Task: estimate the r2SCAN result for Fe5BeB2 (114) (I4/mcm).
Answer: surface energy 2.87 J/m²

Q: What does r2SCAN give for the (001) surface of Sc3Al8Ge (C2/m)?
A: The surface energy is 1.09 J/m².

Q: What does r2SCAN give for the (010) surface plane of Ba2V2O7 (barium divanadate) (P-1)?
A: The surface energy is 0.40 J/m².

Task: estimate the r2SCAN result for Ba2Pt2Ag (101) (Immm) (a half-occupied layer of Ag termination above Ba).
Answer: surface energy 0.66 J/m²

Q: What does r2SCAN give for titanite-type CaSi2O5 (100) (O termination above O and CaSi2O)?
A: The surface energy is 0.60 J/m².

Q: What does r2SCAN give for the (321) surface of Zr2Ga (I4/mcm)?
A: The surface energy is 1.94 J/m².

Task: estimate the r2SCAN result for Cd4Ta2O9 (0001) (P-3c1).
Answer: surface energy 0.75 J/m²

Q: What does r2SCAN give for Zn2Si2AsP3 (100) (C2) (a half-occupied layer of P termination above ZnSi)?
A: The surface energy is 1.25 J/m².

Q: What does r2SCAN give for the (110) surface plane of eta carbide (Fe2C) (Fe termination above Fe and 2 C)?
A: The surface energy is 2.01 J/m².

Task: estimate the r2SCAN result for Ta2Nb6B (111) (Cmcm).
Answer: surface energy 2.44 J/m²

Q: What does r2SCAN give for Ba2ScO4 (100) (I4/mmm) (8.3 Å thick film)?
A: The surface energy is 0.83 J/m².

Q: What does r2SCAN give for Ag16In7SbB8S32 (110) (I-4)?
A: The surface energy is 0.28 J/m².

Task: estimate the r²SCAN+rVV10 result for the (111) surface plane of BiO2 (bismuth tetroxide) (C2/c) (remark: may be polar).
Answer: surface energy 1.11 J/m²

Task: estimate the r²SCAN+rVV10 result for NH4AgMoS4 (100) (I-4) (S termination above S and H).
Answer: surface energy 0.19 J/m²

Q: What does r2SCAN give for Fe13Ir3 (110) (P4/mmm)?
A: The surface energy is 2.54 J/m².

Q: What does r²SCAN+rVV10 give for Cu5GaTe4 (112) (I-42m)?
A: The surface energy is 0.22 J/m².

Q: What does r²SCAN+rVV10 give for the (001) surface of SbPO4 (P21/m) (ending in Sb over 2 O)?
A: The surface energy is 0.29 J/m².

Task: estimate the r2SCAN result for MgZnRhO4 (011) (Imma) (a half-occupied layer of Rh termination above Zn).
Answer: surface energy 2.14 J/m²

Task: estimate the r²SCAN+rVV10 result for the (001) surface of beta-CsBiS2 (P21/c).
Answer: surface energy 0.36 J/m²

Q: What does PBEsol give for the (001) surface of Zr3GaC (Cmcm)?
A: The surface energy is 2.08 J/m².

Q: What does PET-MAD-S 1.6 (machine-learned potential) give for the (11-20) surface plane of CsBr3 (caesium tribromide) (R-3m) (12.8 Å thick film)?
A: The surface energy is 0.09 J/m².

Q: What does r2SCAN give for the (101) surface of PrRh2Ge2 (I4/mmm) (ending in half a plane of Pr over Rh)?
A: The surface energy is 1.59 J/m².

Q: What does r2SCAN give for GaAlSe3 (112) (Cm) (remark: may be polar)?
A: The surface energy is 0.45 J/m².

Q: What does r2SCAN give for Sr2Hf3O8 (110) (C2/m) (O termination above O and Sr)?
A: The surface energy is 1.14 J/m².